Computed values

ordered Sr0.5Ca0.5Mg2O3 in C2, no. 5; vdW-DF-cx; electron effective mass: 0.33 m_e